Calculated properties

With r2SCAN+rVV10, we obtain for the barium gold telluride BaAuTe<sub>2</sub> (space group I-42d) a volume of 33 Å³ per atom.